Calculated properties

Formula & Space group & Theory & Result \\
\hline
Ti$_{2}$NbCN$_{2}$ & No. 164 & PET-MAD-S 1.6 (machine-learned potential) & unit cell volume 61.04 Å³; number of formula units Z 1 \\
WC-type VN & P-6m2 & TM & volume of the conventional unit cell 17.11 Å³; number of atoms in the cell 2 \\
CdPt$_{2}$Al & No. 123 & GGA-PBEsol & volume of the conventional unit cell (4 atoms) 61.85 Å³; volume per atom 15.46 Å³ \\
WMoTe4 & Cmm2 & r²SCAN+rVV10 & unit cell volume 315.8 Å³; number of atoms in the cell 12 \\